Simulation summary

orthorhombic KAgCO3 (space group Ibca, No. 73), T = 300 K | r2SCAN | phonon frequency below which 50% of the heat is carried 38 cm⁻¹
rhombohedral Bi2MgTiO6 (space group R3, No. 146), T = 300 K | r2SCAN | phonon frequency below which 50% of the heat is carried 40 cm⁻¹ | phonon frequency below which 90% of the heat is carried 191 cm⁻¹
monoclinic Zn2MnPd2O8 (space group C2/m, No. 12), T = 600 K | r2SCAN | phonon frequency below which 50% of the heat is carried 62 cm⁻¹ | phonon frequency below which 90% of the heat is carried 187 cm⁻¹
fergusonite LaNbO4 (space group C2/c, No. 15), T = 300 K | r2SCAN | phonon frequency below which 50% of the heat is carried 74 cm⁻¹ | phonon frequency below which 90% of the heat is carried 350 cm⁻¹
monoclinic Sc2Se3 (space group C2/m, No. 12), T = 300 K | r2SCAN | phonon frequency below which 50% of the heat is carried 53 cm⁻¹ | phonon frequency below which 90% of the heat is carried 134 cm⁻¹
hexagonal TaSi2, T = 300 K | r2SCAN | phonon frequency below which 50% of the heat is carried 72 cm⁻¹ | phonon frequency below which 90% of the heat is carried 134 cm⁻¹
CuS2F (space group C2221), at 300 K | r2SCAN+rVV10 | phonon frequency below which 50% of the heat is carried 48 cm⁻¹ | phonon frequency below which 90% of the heat is carried 192 cm⁻¹
cubic ordered Hg0.25Zn0.75S (space group P-43m, No. 215), T = 300 K | r2SCAN | phonon frequency below which 50% of the heat is carried 68 cm⁻¹ | phonon frequency below which 90% of the heat is carried 135 cm⁻¹
trigonal Ba3MnTa2O9 (space group P-3m1, No. 164), T = 600 K | r2SCAN+U | phonon frequency below which 50% of the heat is carried 70 cm⁻¹ | phonon frequency below which 90% of the heat is carried 321 cm⁻¹
SrTiTeO6 (space group P312), at 600 K | r2SCAN | phonon frequency below which 50% of the heat is carried 68 cm⁻¹ | phonon frequency below which 90% of the heat is carried 193 cm⁻¹
cubic Ba2RhNbO6 (space group Fm-3m, No. 225), T = 300 K | r2SCAN | phonon frequency below which 50% of the heat is carried 80 cm⁻¹ | phonon frequency below which 90% of the heat is carried 260 cm⁻¹
chalcopyrite CuGaSe2, T = 600 K | r2SCAN | phonon frequency below which 50% of the heat is carried 28 cm⁻¹ | phonon frequency below which 90% of the heat is carried 74 cm⁻¹
monoclinic KSbO2 (space group C2/c, No. 15), T = 300 K | r2SCAN | phonon frequency below which 50% of the heat is carried 41 cm⁻¹ | phonon frequency below which 90% of the heat is carried 330 cm⁻¹
tetragonal MnAlSi (space group I4mm, No. 107), T = 300 K | r2SCAN | phonon frequency below which 50% of the heat is carried 190 cm⁻¹ | phonon frequency below which 90% of the heat is carried 326 cm⁻¹
orthorhombic Nd2SnS5 (space group Pbam, No. 55), T = 300 K | r2SCAN | phonon frequency below which 50% of the heat is carried 62 cm⁻¹ | phonon frequency below which 90% of the heat is carried 140 cm⁻¹
orthorhombic RuTa2O7F (space group Cmmm, No. 65), T = 300 K | r2SCAN | phonon frequency below which 50% of the heat is carried 92 cm⁻¹ | phonon frequency below which 90% of the heat is carried 236 cm⁻¹